* SrBi₂As₂ (space group R-3m, #166): r2SCAN+rVV10 average QTAIM charge of Sr 1.44 e, average QTAIM charge of Bi 0.31 e, average QTAIM charge of As -1.03 e
* Cr₂NiIr₂ (space group C2/m, #12): r2SCAN average QTAIM charge of Cr 0.90 e, average QTAIM charge of Ni -0.06 e, average QTAIM charge of Ir -0.87 e
* Ca₃PtSi₃ (space group C2/m, #12): r2SCAN average QTAIM charge of Ca 1.36 e, average QTAIM charge of Pt -1.60 e, average QTAIM charge of Si -0.82 e
* Ta₅VSb₂ (space group P-4m2, #115): r2SCAN average QTAIM charge of Ta 0.32 e, average QTAIM charge of V 0.59 e, average QTAIM charge of Sb -1.10 e
* Ba₂NiO₄ (space group I4/mmm, #139): r2SCAN+U average QTAIM charge of Ba 1.55 e, average QTAIM charge of Ni 1.45 e, average QTAIM charge of O -1.14 e
* LiNpF₆ (space group C2/m, #12): r2SCAN+U average QTAIM charge of Li 0.93 e, average QTAIM charge of Np 3.07 e, average QTAIM charge of F -0.67 e
* Cs3LaU2Se9 (space group P-3m1): r2SCAN+rVV10 average QTAIM charge of Cs 0.81 e, average QTAIM charge of La 1.83 e, average QTAIM charge of U 1.99 e, average QTAIM charge of Se -0.92 e
* Ca₂BiIrO₆ (space group R-3, #148): r2SCAN average QTAIM charge of Ca 1.60 e, average QTAIM charge of Bi 1.96 e, average QTAIM charge of Ir 2.00 e, average QTAIM charge of O -1.19 e
* Sc₈RhGa₂ (space group C2/m, #12): r2SCAN average QTAIM charge of Sc 1.16 e, average QTAIM charge of Rh -3.74 e, average QTAIM charge of Ga -2.78 e
* BaCoOS (space group Cmcm, #63): r2SCAN average QTAIM charge of Ba 1.51 e, average QTAIM charge of Co 1.03 e, average QTAIM charge of O -1.32 e, average QTAIM charge of S -1.21 e
* Sc₄RhAl₁₂ (space group Im-3m, #229): r2SCAN average QTAIM charge of Sc 1.36 e, average QTAIM charge of Rh -3.97 e, average QTAIM charge of Al -0.12 e
* Ba₃Au₄Sb₄ (space group C2/m, #12): r2SCAN+rVV10 average QTAIM charge of Ba 1.33 e, average QTAIM charge of Au -0.75 e, average QTAIM charge of Sb -0.25 e
* C₂₁H₁₆O₃ (space group P2₁, #4): r2SCAN+rVV10 average QTAIM charge of C 0.12 e, average QTAIM charge of H 0.06 e, average QTAIM charge of O -1.18 e
* Ti4RhCu (space group P4/mmm): r2SCAN average QTAIM charge of Rh -1.62 e, average QTAIM charge of Cu -1.18 e
* YMgRh4 (space group F-43m): r2SCAN average QTAIM charge of Y 1.72 e, average QTAIM charge of Mg 1.60 e, average QTAIM charge of Rh -0.83 e
* LaMgSb3 (space group Pbcm): r2SCAN+rVV10 average QTAIM charge of La 1.51 e, average QTAIM charge of Mg 1.57 e, average QTAIM charge of Sb -1.03 e
* InOF (space group Pbcm, #57): r2SCAN average QTAIM charge of In 2.06 e, average QTAIM charge of O -1.28 e, average QTAIM charge of F -0.78 e
* MgHgBr4 (space group R-3m): r2SCAN+rVV10 average QTAIM charge of Mg 1.71 e, average QTAIM charge of Hg 0.76 e, average QTAIM charge of Br -0.62 e
* LiZrCoSn (space group F-43m, #216): r2SCAN average QTAIM charge of Li 0.82 e, average QTAIM charge of Zr 1.25 e, average QTAIM charge of Co -1.23 e, average QTAIM charge of Sn -0.84 e
* HfNiZn (space group P-62m, #189): r2SCAN average QTAIM charge of Hf 1.58 e, average QTAIM charge of Ni -1.23 e, average QTAIM charge of Zn -0.35 e
* NaGaCl₂F₂ (space group Cmcm, #63): r2SCAN average QTAIM charge of Na 0.92 e, average QTAIM charge of Ga 1.89 e, average QTAIM charge of Cl -0.62 e, average QTAIM charge of F -0.78 e
* Pd₈Bi₂S (space group Immm, #71): r2SCAN average QTAIM charge of Pd -0.11 e, average QTAIM charge of Bi 0.60 e, average QTAIM charge of S -0.33 e
* InGa₅As₄ (space group R3m, #160): r2SCAN+rVV10 average QTAIM charge of In 0.11 e, average QTAIM charge of Ga 0.58 e, average QTAIM charge of As -0.76 e
* CsLuMnS3 (space group Cmcm): r2SCAN+rVV10 average QTAIM charge of Cs 0.82 e, average QTAIM charge of Lu 1.97 e, average QTAIM charge of Mn 1.12 e, average QTAIM charge of S -1.30 e
* LaIn₃ (space group Pm-3m, #221): r2SCAN average QTAIM charge of La 1.22 e, average QTAIM charge of In -0.41 e
* SrFeAlO₄ (space group I-4, #82): r2SCAN+U average QTAIM charge of Sr 1.65 e, average QTAIM charge of Fe 1.76 e, average QTAIM charge of Al 2.56 e, average QTAIM charge of O -1.49 e
* InTe (space group P6₃/mmc, #194): r2SCAN+rVV10 average QTAIM charge of In 0.57 e, average QTAIM charge of Te -0.57 e
* BaAsS3 (space group Pna21): r2SCAN+rVV10 average QTAIM charge of Ba 1.53 e, average QTAIM charge of As 0.93 e, average QTAIM charge of S -0.82 e
* MgPdIn (space group I4mm): r2SCAN average QTAIM charge of Mg 1.58 e, average QTAIM charge of Pd -1.30 e, average QTAIM charge of In -0.27 e
* TaNb₆Ge (space group R-3m, #166): r2SCAN average QTAIM charge of Ta -0.12 e, average QTAIM charge of Nb 0.20 e, average QTAIM charge of Ge -1.06 e
* Ca₂AuZn₇ (space group P-4m2, #115): r2SCAN average QTAIM charge of Ca 1.41 e, average QTAIM charge of Au -1.01 e, average QTAIM charge of Zn -0.26 e
* Sr2NiSi (space group Amm2): r2SCAN average QTAIM charge of Sr 1.26 e, average QTAIM charge of Ni -1.24 e, average QTAIM charge of Si -1.27 e